First-principles data

| Compound | Space group | Case | Theory | Result |
|---|---|---|---|---|
| hexagonal diamond elemental silicon | #194 | - | EDIP (force field) | lowest Γ-point phonon frequency excluding acoustic modes (imaginary reported as negative) 187.4 cm⁻¹ |
| cubic potassium tetrathioarsenate (K3AsS4) | #217 | - | PET-MAD-S 1.6 (machine-learned potential) | lowest Γ-point phonon frequency excluding acoustic modes (imaginary reported as negative) 61.41 cm⁻¹ |
| tetragonal Li1 Sc1 Se4 Zn2 | #121 | on the lattice of LiZn2GaSe4 | r2SCAN | lowest Γ-point phonon frequency excluding acoustic modes (imaginary reported as negative) 64.74 cm⁻¹ |
| BaCdGaGe2 | I-4m2 | - | PBEsol | lowest Γ-point phonon frequency excluding acoustic modes (imaginary reported as negative) 42.16 cm⁻¹ |
| monoclinic Cd1 Pb3 Se6 Sn2 | #6 | at 3 GPa | PET-OMat-S (machine-learned potential) | lowest Γ-point phonon frequency excluding acoustic modes (imaginary reported as negative) 24.79 cm⁻¹ |
| CsKSe | P4/nmm | - | r2SCAN | lowest Γ-point phonon frequency excluding acoustic modes (imaginary reported as negative) 41.23 cm⁻¹; Tr(κ_L)/3 at room temperature 0.731 W/(m K); 300 K lattice thermal conductivity (LTC) transverse to the c axis 0.768 W/(m K); κ_ph ∥ c at room temperature 0.657 W/(m K); κ_l,avg (300 K, no isotope scattering) 0.734 W/(m K) |
| cubic Co1 Ir1 Mg1 Zr1 | #216 | - | HISS | lowest Γ-point phonon frequency excluding acoustic modes (imaginary reported as negative) 197.7 cm⁻¹ |
| TaWRu4Pt2 | C2/m | - | PET-MAD-S 1.6 (machine-learned potential) | lowest Γ-point phonon frequency excluding acoustic modes (imaginary reported as negative) 37.88 cm⁻¹ |
| rhombohedral Ba2 Pd1 Rh1 | #160 | +1.5% uniaxial strain along [1-100] | PET-OMAD-S (machine-learned potential) | lowest Γ-point phonon frequency excluding acoustic modes (imaginary reported as negative) 46.42 cm⁻¹ |
| hexagonal Ag1 Ge2 Ir1 Mg4 | #187 | - | MACE-MPA-0 (machine-learned potential) | lowest Γ-point phonon frequency excluding acoustic modes (imaginary reported as negative) 24.74 cm⁻¹ |
| Rb2CsNbO4 | I-42m | - | PBEsol | lowest Γ-point phonon frequency excluding acoustic modes (imaginary reported as negative) 49.92 cm⁻¹; mean high-frequency relative permittivity 2.772; isotropically averaged refractive index n(λ → ∞) 1.665; optical anisotropy Δn (n_e − n_o) -0.036 |
| monoclinic Au1 Cs2 Ga1 H6 | #8 | - | PBEsol | lowest Γ-point phonon frequency excluding acoustic modes (imaginary reported as negative) 29.60 cm⁻¹ |
| cubic Cl1 La1 Se1 | #216 | - | vdW-DF-C09 | lowest Γ-point phonon frequency excluding acoustic modes (imaginary reported as negative) 137.2 cm⁻¹ |
| monoclinic Mg3 Sn2 Te5 | #12 | - | PET-OMAD-S (machine-learned potential) | lowest Γ-point phonon frequency excluding acoustic modes (imaginary reported as negative) 43.39 cm⁻¹ |
| hexagonal Al1 C1 Lu1 O1 | #186 | - | r2SCAN | lowest Γ-point phonon frequency excluding acoustic modes (imaginary reported as negative) 75.64 cm⁻¹; Tr(κ_L)/3 at room temperature 21.66 W/(m K); 300 K lattice thermal conductivity (LTC) transverse to the c axis 23.23 W/(m K); κ_l,avg (300 K, no isotope scattering) 21.68 W/(m K) |
| orthorhombic ordered Ta0.5Nb0.5As0.5P0.5 | #25 | -1% biaxial strain in the (001) plane | PBEsol | lowest Γ-point phonon frequency excluding acoustic modes (imaginary reported as negative) 70.79 cm⁻¹ |
| trigonal Al2 C3 Ta1 | #164 | - | rev-vdW-DF2 | lowest Γ-point phonon frequency excluding acoustic modes (imaginary reported as negative) 66.74 cm⁻¹ |
| Li3BN2 | P42/mnm | at 15 GPa | PBEsol | lowest Γ-point phonon frequency excluding acoustic modes (imaginary reported as negative) 101.1 cm⁻¹ |
| CsSrInBr6 | P312 | - | r2SCAN | lowest Γ-point phonon frequency excluding acoustic modes (imaginary reported as negative) 11.22 cm⁻¹; mean high-frequency relative permittivity 2.673; isotropically averaged refractive index n(λ → ∞) 1.635; optical anisotropy Δn (n_e − n_o) -0.077 |
| cubic ferrosoferric oxide | - | at 5 GPa | CHGNet 0.3.0 (machine-learned potential) | lowest Γ-point phonon frequency excluding acoustic modes (imaginary reported as negative) -1094 cm⁻¹ |
| 4H-metallic silver | - | -1.2% uniaxial strain along [11-20] | HSE06 | lowest Γ-point phonon frequency excluding acoustic modes (imaginary reported as negative) 42.36 cm⁻¹ |
| rhombohedral ordered Mg0.2Cd0.8S0.2Se0.8 | #160 | - | r2SCAN | lowest Γ-point phonon frequency excluding acoustic modes (imaginary reported as negative) 25.04 cm⁻¹ |
| tetragonal Co2 Nb1 Ru1 | #123 | - | PET-MAD-S 1.6 (machine-learned potential) | lowest Γ-point phonon frequency excluding acoustic modes (imaginary reported as negative) 147.4 cm⁻¹ |
| tetragonal Cu2 Sr1 Te2 | #139 | -1.2% uniaxial strain along [100] | r2SCAN | lowest Γ-point phonon frequency excluding acoustic modes (imaginary reported as negative) 25.82 cm⁻¹ |